We ran r2SCAN+D3(BJ)-ATM+SOC on cubic CsVAs2 (No. 227) and found that its unit cell volume (32 atoms) is 1144 Å³. When orthorhombic ZrPtPdIn (No. 44) is calculated with GAM, the unit cell volume (8 atoms) is 148.5 Å³ and the volume per atom is 18.56 Å³. We ran MACE-MPA-0 (machine-learned potential) on Ga5AlN5P (P3m1) and found that its unit cell volume is 152.3 Å³, its number of atoms in the cell is 12 and its volume per atom is 12.69 Å³. We ran PET-OMat-S (machine-learned potential) on rhombohedral InSiP (No. 160) and found that its unit cell volume (hexagonal axes, 18 atoms) is 436.8 Å³ and its volume per atom is 24.27 Å³. When trigonal Ti2Ru (No. 164) is calculated with r2SCAN, the unit cell volume (Z = 2) is 91.29 Å³. We ran LDA on rhombohedral ordered Mg0.5Cd0.5 (No. 166) and found that its unit cell volume (hexagonal axes) is 122.1 Å³, its number of atoms in the cell is 6 and its volume per atom is 20.36 Å³. When hexagonal TiAg2Ga (No. 194) is calculated with SevenNet-l3i5 (machine-learned potential), the unit cell volume is 140.5 Å³ and the number of atoms in the cell is 8. When orthorhombic Ti3Ni3CdSi2 (No. 38) is calculated with PBEsol, the unit cell volume is 244.6 Å³, the number of formula units Z is 2 and the volume per atom is 13.59 Å³. When SrAg3Co4O12 (Im-3) is calculated with r2SCAN+U, the unit cell volume (40 atoms) is 409.2 Å³. We ran PET-MAD-S 1.6 (machine-learned potential) on PbCdSTe (R3m) and found that its unit cell volume (hexagonal axes, 12 atoms) is 396.9 Å³. We ran r2SCAN on cubic WSi (No. 198) and found that its unit cell volume (8 atoms) is 114.8 Å³. When LiMn2(PO4)2·2H2O (P1) is calculated with r2SCAN+U, the unit cell volume is 189.0 Å³ and the number of formula units Z is 1.